DFT results

Calculations on PdPtSb2 (P-3m1) with DFT (PBEsol) yield a net moment per formula unit of 0.00 μB.

Calculations on MgNiN (P$\bar{6}$m2, No. 187) with DFT (PBEsol) yield a net moment per formula unit of 0.00 μB.

Calculations on TaMo$_2$SbS$_6$ (C2/m, No. 12) with optB86b-vdW yield a net moment per formula unit of 0.00 μB.

With DFT (PBEsol), we obtain for L12 TaRh$_3$ a net moment per formula unit of 0.00 μB.

With WC, we obtain for MoCr$_3$Rh$_4$ (I4/mmm, No. 139) (remark: not the ground state) a net moment per formula unit of 0.54 μB.

With r2SCAN meta-GGA, we obtain for CuInGaO4 (R3m) a net moment per formula unit of 1.02 μB.

Calculations on Fe2Ni3 (C2/m) with r2SCAN meta-GGA yield a net moment per formula unit of 7.96 μB.

With BLYP, we obtain for Mn$_2$NiIn$_3$ (P4/mmm, No. 123) (remark: another spin order may be lower) a net moment per formula unit of 5.93 μB.